{"compound": "CdCl2-type NiCl2", "method": "MACE-MPA-0+D3(BJ) (machine-learned potential)", "cell volume (hexagonal axes, Z = 3) [Å³]": 186.9}